Computed values

According to DFT-r2SCAN, a (001)-oriented surface of scheelite-type calcium molybdate (I41/a, tetragonal) (8.5 Å film) has a ⟨dNN⟩ of 1.877 Å, a film thickness measured between the outermost atomic centers of 7.550 Å and a shortest interatomic distance of 1.753 Å.
At the DFT-HSE06 level, TiSn3S7Se (R3m, rhombohedral) (+2% uniaxial strain along [0001], other dimensions held) shows a ⟨dNN⟩ of 2.517 Å, a shortest center-to-vertex distance in the Sn coordination polyhedron of 2.562 Å and a longest Sn–X distance (X = first-shell neighbor) of 2.669 Å.
According to DFT-r2SCAN, a (010)-oriented surface of LaAsP (P21/c, monoclinic) (13.4 Å film) has a ⟨dNN⟩ of 2.559 Å, a film thickness measured between the outermost atomic centers of 11.70 Å and a shortest interatomic distance of 2.302 Å.
At the DFT-PBEsol level, InAlP2 (P-4m2, tetragonal) (+3% uniaxial strain along [001], other dimensions held) shows a ⟨dNN⟩ of 2.445 Å, a shortest center-to-vertex distance in the P coordination polyhedron of 2.408 Å and a longest P–X distance (X = first-shell neighbor) of 2.553 Å.
According to DFT-r2SCAN, TiSnO4 (I-4m2, tetragonal) (+4.5% biaxial strain in the (001) plane, other dimensions held) has a ⟨dNN⟩ of 2.032 Å, a shortest center-to-vertex distance in the Sn coordination polyhedron of 2.095 Å and a longest Sn–X distance (X = first-shell neighbor) of 2.105 Å.
At the DFT-r2SCAN level, LaSiBi2 (P4/mmm, tetragonal) (on the lattice of LaGeBi2) shows a ⟨dNN⟩ of 3.358 Å and an average distance from the Si site to its 12 nearest neighbors of 3.425 Å.
According to DFT-r2SCAN, Ga5P2As2Sb (R3m, rhombohedral) (on the lattice of In5P2As2Sb) has a ⟨dNN⟩ of 2.595 Å and an average distance from the Ga site to its 4 nearest neighbors of 2.651 Å.
According to DFT-r2SCAN, Nb5W4 (I4/mmm, tetragonal) (-1.5% biaxial strain in the (001) plane, other dimensions held) has a ⟨dNN⟩ of 2.750 Å, a shortest center-to-vertex distance in the Nb coordination polyhedron of 2.753 Å and a longest Nb–X distance (X = first-shell neighbor) of 3.275 Å.
According to DFT-r2SCAN, a (110)-oriented surface of CoNiCu3Al5 (P4mm, tetragonal) (6.2 Å film) has a ⟨dNN⟩ of 2.489 Å, a film thickness measured between the outermost atomic centers of 4.279 Å and a shortest interatomic distance of 2.389 Å.
According to DFT-PBEsol, LaC2 (I4/mmm) (on the lattice of EuC2) has a ⟨dNN⟩ of 1.714 Å and an average distance from the La site to its 10 nearest neighbors of 2.728 Å.
According to DFT-r2SCAN, Pd7Pb (Fm-3m) (on the lattice of Ag7Pb) has a ⟨dNN⟩ of 2.973 Å and an average distance from the Pd site to its 12 nearest neighbors of 2.973 Å.
At the DFT-PBEsol level, Ag2CoGeSe4 (Pmn21) (spins up-up-down-down) shows a ⟨dNN⟩ of 2.393 Å.